When Cd5 O1 S4 (space group I-4m2, #119) is calculated with r2SCAN, the powder SHG coefficient is 2.20 pm/V, the maximum SHG coefficient d for parallel pump and harmonic polarizations is 3.01 pm/V and the Miller's rule coefficient Δ is 0.021 pm/V.

When KCd(CO3)F (space group P-6c2) is calculated with r2SCAN, the powder SHG coefficient is 1.98 pm/V, the maximum SHG coefficient d for parallel pump and harmonic polarizations is 2.88 pm/V and the Miller's rule coefficient Δ is 0.567 pm/V.

We ran r2SCAN on Zn3Al2Te6 (space group R3) and found that its powder SHG coefficient is 22.7 pm/V, its maximum SHG coefficient d for parallel pump and harmonic polarizations is 49.4 pm/V and its Miller's rule coefficient Δ is 0.087 pm/V.

We ran r2SCAN on Nb1 Ni2 Sc1 Sn2 (space group R3m, #160) and found that its powder SHG coefficient is 122 pm/V, its maximum SHG coefficient d for parallel pump and harmonic polarizations is 290 pm/V and its Miller's rule coefficient Δ is 0.015 pm/V.

We ran r2SCAN on fresnoite (Ba<sub>2</sub>TiSi<sub>2</sub>O<sub>8</sub>) and found that its powder SHG coefficient is 2.98 pm/V, its maximum SHG coefficient d for parallel pump and harmonic polarizations is 3.43 pm/V and its Miller's rule coefficient Δ is 0.295 pm/V.

We ran r2SCAN on Li4TaNb3O12 (space group R3) and found that its powder SHG coefficient is 11.9 pm/V, its maximum SHG coefficient d for parallel pump and harmonic polarizations is 21.2 pm/V and its Miller's rule coefficient Δ is 0.207 pm/V.

We ran r2SCAN on As1 Bi3 O7 (space group R3m, #160) and found that its powder SHG coefficient is 6.75 pm/V, its maximum SHG coefficient d for parallel pump and harmonic polarizations is 9.02 pm/V and its Miller's rule coefficient Δ is 0.108 pm/V.

When Bi1 Te3 Y1 (space group R3m, #160) is calculated with r2SCAN, the powder SHG coefficient is 184 pm/V, the maximum SHG coefficient d for parallel pump and harmonic polarizations is 256 pm/V and the Miller's rule coefficient Δ is 0.101 pm/V.

When Ga2 Mg1 Se1 Te3 (space group P1, #1) is calculated with r2SCAN, the powder SHG coefficient is 51.8 pm/V, the maximum SHG coefficient d for parallel pump and harmonic polarizations is 81.2 pm/V and the Miller's rule coefficient Δ is 0.204 pm/V.

We ran r2SCAN on Mg2Cd3Se5 (space group I-4m2) and found that its powder SHG coefficient is 12.8 pm/V, its maximum SHG coefficient d for parallel pump and harmonic polarizations is 17.5 pm/V and its Miller's rule coefficient Δ is 0.150 pm/V.

We ran r2SCAN on NH4NaPO3F·H2O (space group Pc) and found that its powder SHG coefficient is 0.36 pm/V, its maximum SHG coefficient d for parallel pump and harmonic polarizations is 0.65 pm/V and its Miller's rule coefficient Δ is 0.217 pm/V.

We ran r2SCAN on Cu2 Mo1 Se4 (space group I-42m, #121) and found that its powder SHG coefficient is 61.1 pm/V, its maximum SHG coefficient d for parallel pump and harmonic polarizations is 83.5 pm/V and its Miller's rule coefficient Δ is 0.162 pm/V.

We ran r2SCAN on pseudo-orthorhombic CAS2 and found that its powder SHG coefficient is 0.10 pm/V, its maximum SHG coefficient d for parallel pump and harmonic polarizations is 0.14 pm/V and its Miller's rule coefficient Δ is 0.029 pm/V.

When ordered MgTe<sub>0.75</sub>Se<sub>0.25</sub> (space group R3m, #160) is calculated with r2SCAN, the powder SHG coefficient is 6.97 pm/V, the maximum SHG coefficient d for parallel pump and harmonic polarizations is 9.53 pm/V and the Miller's rule coefficient Δ is 0.124 pm/V.

We ran r2SCAN on Al1 In1 S2 Se1 (space group Cmc2<sub>1</sub>, #36) and found that its powder SHG coefficient is 8.69 pm/V, its maximum SHG coefficient d for parallel pump and harmonic polarizations is 13.0 pm/V and its Miller's rule coefficient Δ is 0.075 pm/V.

When calcium zirconate (space group R3c, #161) is calculated with r2SCAN, the powder SHG coefficient is 2.88 pm/V, the maximum SHG coefficient d for parallel pump and harmonic polarizations is 6.14 pm/V and the Miller's rule coefficient Δ is 0.093 pm/V.